Calculated properties

CoCuInBi in Pmc2₁, #26, (110) facet, 12.9 Å film by WC (remark: doubtful: it includes the strain energy of another functional's geometry) => γ_surf 1.04 J m-2
Dy2MgTiO6 in P21/c, (11-3) surface by r²SCAN => γ_surf 1.46 J m-2
Th₂Au in I4/mcm, #140, (211) facet, terminated by Au over Th by r²SCAN => γ_surf 1.14 J m-2
Sr₂CdS₃ in P-3m1, #164, (01-11) facet by r²SCAN => γ_surf 0.57 J m-2
TlDyTe₂ in R-3m, #166, (0001) facet, terminated by a half layer of Tl over Te by r²SCAN+rVV10 => γ_surf 0.33 J m-2
Al3AsSe3 in R3m, (11-20) surface by r²SCAN+rVV10 => γ_surf 0.90 J m-2
Rb₂Mn(SO₄)₂·6H₂O in P2₁/c, #14, (010) facet, terminated by O over H by r²SCAN+U => γ_surf 0.32 J m-2
SrMnBiH in P4/nmm, #129, (101) facet by r²SCAN => γ_surf 0.67 J m-2